Calculations on a (10-12)-oriented AuEuSb surface in P63/mmc, no. 194 (top layer AuSb, then 2 Eu) with r2SCAN+rVV10 yield a surface energy of 0.82 J/m2.
Calculations on a (110)-oriented fergusonite NbHoO4 surface (top layer HoO, then O) with DFT (r2SCAN) yield a surface energy of 1.28 J/m2.
Calculations on a (100)-oriented ReCaBa2O6 surface in I4/m, no. 87 (8.8 Å film) with DFT (PBEsol) yield a surface energy of 0.99 J/m2.
With DFT (PBEsol), we obtain for a (11-20)-oriented Hf4GeC2Bi surface in P-6m2, no. 187 (5.0 Å film) a surface energy of 2.10 J/m2.
Calculations on a (110)-oriented Al5CuRh4 surface in P4/mmm, no. 123 (8.4 Å film) with DFT (PBEsol) yield a surface energy of 1.95 J/m2.
Calculations on a (101)-oriented Ti2LaBaO5N surface in P1, no. 1 with DFT (r2SCAN) yield a surface energy of 1.12 J/m2.
With DFT (r2SCAN), we obtain for a (100)-oriented NbRbO3 surface in P4mm, no. 99 a surface energy of 0.77 J/m2.
Calculations on the (103) surface of La4Sn2O in I4/mmm (ending in half a plane of La over La and Sn) with DFT (r2SCAN) yield a surface energy of 0.82 J/m2.